r²SCAN+SOC predicts that PdCaP₂O₇ (space group #74) (remark: The undoped crystal's own electrons and holes change the coefficient by 10 μV/K or more up to 10¹⁸ per cm³ at 600 K and up to 10¹⁹ at 900 K, and the second set's often at heavier doping and lower temperature too. Those values hang on the gap, and on giving electrons and holes the same relaxation time. r2SCAN usually makes a gap too narrow. HSE06 gives these bands a gap of 2.38 eV) has a S_undoped(600 K) with DOS scattering of 730 μV/K and a S_undoped(900 K) with DOS scattering of 539 μV/K.
HSE06+SOC gives ordered Mg₀.₂₅Cd₀.₇₅Te (space group #121) a S_undoped(900 K) with DOS scattering of -959 μV/K.
r²SCAN+SOC gives Sn₄TeSe₂S (space group #10) (remark: The undoped crystal's own electrons and holes change the coefficient by 10 μV/K or more up to 10¹⁹ per cm³ at 300 K, up to 10²⁰ at 600 K and up to 10²⁰ at 900 K, and the second set's often at heavier doping and lower temperature too. Those values, of which some even have their sign reversed, hang on the overlap, and on giving electrons and holes the same relaxation time. r2SCAN can close a real gap. HSE06 gives these bands no gap) a S_undoped(300 K) with DOS scattering of 29 μV/K, a S_undoped(600 K) with DOS scattering of 14 μV/K and a S_undoped(900 K) with DOS scattering of 6 μV/K.
HSE06+SOC gives AlWB (space group #63) a S_undoped(300 K) with DOS scattering of 10 μV/K, a S_undoped(600 K) with DOS scattering of 11 μV/K and a S_undoped(900 K) with DOS scattering of 9 μV/K.
r²SCAN+SOC predicts that chalcopyrite CdGeAs₂ (remark: The undoped crystal's own electrons and holes change the coefficient by 10 μV/K or more up to 10¹⁹ per cm³ at 600 K and up to 10¹⁹ at 900 K, and the second set's often at heavier doping and lower temperature too. Those values, of which some even have their sign reversed, hang on the gap, and on giving electrons and holes the same relaxation time. r2SCAN usually makes a gap too narrow. HSE06 gives these bands a gap of 0.52 eV) has a S_undoped(300 K) with DOS scattering of -223 μV/K, a S_undoped(600 K) with DOS scattering of -109 μV/K and a S_undoped(900 K) with DOS scattering of -74 μV/K.
r²SCAN+SOC gives ordered Mg₀.₂Cd₀.₈Te (space group #119) a S_undoped(900 K) with DOS scattering of -703 μV/K.
r²SCAN+SOC predicts that CdSnSbP (space group Cc) (remark: The undoped crystal's own electrons and holes change the coefficient by 10 μV/K or more up to 10¹⁸ per cm³ at 600 K and up to 10¹⁹ at 900 K, and the second set's often at heavier doping and lower temperature too. Those values, of which some even have their sign reversed, hang on the gap, and on giving electrons and holes the same relaxation time. r2SCAN usually makes a gap too narrow. HSE06 gives these bands a gap of 0.56 eV) has a S_undoped(300 K) with DOS scattering of -442 μV/K, a S_undoped(600 K) with DOS scattering of -213 μV/K and a S_undoped(900 K) with DOS scattering of -137 μV/K.
r²SCAN+SOC predicts that BiAg₃S₃ (space group #161) (remark: The undoped crystal's own electrons and holes change the coefficient by 10 μV/K or more up to 10¹⁸ per cm³ at 900 K, and the second set's often at heavier doping and lower temperature too. Those values hang on the gap, and on giving electrons and holes the same relaxation time. r2SCAN usually makes a gap too narrow. HSE06 gives these bands a gap of 1.28 eV) has a S_undoped(600 K) with DOS scattering of 551 μV/K and a S_undoped(900 K) with DOS scattering of 400 μV/K.
r²SCAN+SOC predicts that stannite SnCdAg₂Se₄ (remark: The undoped crystal's own electrons and holes change the coefficient by 10 μV/K or more up to 10¹⁸ per cm³ at 300 K, up to 10¹⁹ at 600 K and up to 10²⁰ at 900 K, and the second set's often at heavier doping and lower temperature too. Those values, of which some even have their sign reversed, hang on the gap, and on giving electrons and holes the same relaxation time. r2SCAN usually makes a gap too narrow. HSE06 gives these bands a gap of 0.65 eV) has a S_undoped(300 K) with DOS scattering of -188 μV/K, a S_undoped(600 K) with DOS scattering of -94 μV/K and a S_undoped(900 K) with DOS scattering of -67 μV/K.
r²SCAN+SOC gives LiCaSb (space group Pnma) (remark: The undoped crystal's own electrons and holes change the coefficient by 10 μV/K or more up to 10¹⁸ per cm³ at 900 K, and the second set's often at heavier doping and lower temperature too. Those values hang on the gap, and on giving electrons and holes the same relaxation time. r2SCAN usually makes a gap too narrow. HSE06 gives these bands a gap of 1.06 eV) a S_undoped(600 K) with DOS scattering of 654 μV/K and a S_undoped(900 K) with DOS scattering of 433 μV/K.
r²SCAN+SOC gives MoSeS (space group #164) (remark: The undoped crystal's own electrons and holes change the coefficient by 10 μV/K or more up to 10¹⁹ per cm³ at 900 K, and the second set's often at heavier doping and lower temperature too. Those values hang on the gap, and on giving electrons and holes the same relaxation time. r2SCAN usually makes a gap too narrow. HSE06 gives these bands a gap of 1.26 eV) a S_undoped(600 K) with DOS scattering of 378 μV/K and a S_undoped(900 K) with DOS scattering of 345 μV/K.
r²SCAN+SOC predicts that Cu₂GeS₃ (space group #44) (remark: The undoped crystal's own electrons and holes change the coefficient by 10 μV/K or more up to 10²⁰ per cm³ at 300 K, up to 10²⁰ at 600 K and up to 10²¹ at 900 K, and the second set's often at heavier doping and lower temperature too. Those values, of which some even have their sign reversed, hang on the overlap, and on giving electrons and holes the same relaxation time. r2SCAN can close a real gap. HSE06 gives these bands a gap of 0.65 eV) has a S_undoped(300 K) with DOS scattering of -67 μV/K, a S_undoped(600 K) with DOS scattering of -59 μV/K and a S_undoped(900 K) with DOS scattering of -58 μV/K.
HSE06+SOC predicts that Ag₂BaSiTe₃S (space group #8) has a S_undoped(600 K) with DOS scattering of 101 μV/K and a S_undoped(900 K) with DOS scattering of 75 μV/K.
r²SCAN+SOC gives AuLaSb (space group #194) (remark: The undoped crystal's own electrons and holes change the coefficient by 10 μV/K or more up to 10²⁰ per cm³ at 300 K, up to 10²⁰ at 600 K and up to 10²⁰ at 900 K, and the second set's often at heavier doping and lower temperature too. Those values, of which some even have their sign reversed, hang on the overlap, and on giving electrons and holes the same relaxation time. r2SCAN can close a real gap) a S_undoped(900 K) with DOS scattering of 16 μV/K.
r²SCAN+SOC predicts that Cu2MoSe4 (space group I-42m) (remark: The undoped crystal's own electrons and holes change the coefficient by 10 μV/K or more up to 10¹⁸ per cm³ at 900 K, and the second set's often at heavier doping and lower temperature too. Those values hang on the gap, and on giving electrons and holes the same relaxation time. r2SCAN usually makes a gap too narrow. HSE06 gives these bands a gap of 1.51 eV) has a S_undoped(600 K) with DOS scattering of 576 μV/K and a S_undoped(900 K) with DOS scattering of 419 μV/K.
r²SCAN+SOC predicts that AuRbTe (space group #51) (remark: The undoped crystal's own electrons and holes change the coefficient by 10 μV/K or more up to 10¹⁸ per cm³ at 900 K, and the second set's often at heavier doping and lower temperature too. Those values hang on the gap, and on giving electrons and holes the same relaxation time. r2SCAN usually makes a gap too narrow. HSE06 gives these bands a gap of 1.40 eV) has a S_undoped(600 K) with DOS scattering of -717 μV/K and a S_undoped(900 K) with DOS scattering of -508 μV/K.
r²SCAN+SOC predicts that InAuLi₂ (space group #216) (remark: The undoped crystal's own electrons and holes change the coefficient by 10 μV/K or more up to 10²⁰ per cm³ at 300 K, up to 10²¹ at 600 K and up to 10²¹ at 900 K, and the second set's often at heavier doping and lower temperature too. Those values, of which some even have their sign reversed, hang on the overlap, and on giving electrons and holes the same relaxation time. r2SCAN can close a real gap. HSE06 gives these bands no gap) has a S_undoped(300 K) with DOS scattering of -2 μV/K, a S_undoped(600 K) with DOS scattering of -4 μV/K and a S_undoped(900 K) with DOS scattering of -6 μV/K.
r²SCAN+SOC gives YMgAl (space group P-62m) (remark: The undoped crystal's own electrons and holes change the coefficient by 10 μV/K or more up to 10²¹ per cm³ at 300 K, up to 10²¹ at 600 K and up to 10²¹ at 900 K, and the second set's often at heavier doping and lower temperature too. Those values, of which some even have their sign reversed, hang on the overlap, and on giving electrons and holes the same relaxation time. r2SCAN can close a real gap. HSE06 gives these bands no gap) a S_undoped(300 K) with DOS scattering of 13 μV/K, a S_undoped(600 K) with DOS scattering of 12 μV/K and a S_undoped(900 K) with DOS scattering of 6 μV/K.
r²SCAN+SOC gives Ge₄As₂Te₇ (space group #166) (remark: The undoped crystal's own electrons and holes change the coefficient by 10 μV/K or more up to 10¹⁸ per cm³ at 300 K, up to 10¹⁹ at 600 K and up to 10²⁰ at 900 K, and the second set's often at heavier doping and lower temperature too. Those values hang on the gap, and on giving electrons and holes the same relaxation time. r2SCAN can close a real gap) a S_undoped(900 K) with DOS scattering of 49 μV/K.
HSE06+SOC predicts that Cs2SnAs2 (space group Ibam) has a S_undoped(900 K) with DOS scattering of -488 μV/K.
HSE06+SOC gives InCuY₂S₄ (space group #63) a S_undoped(900 K) with DOS scattering of 101 μV/K.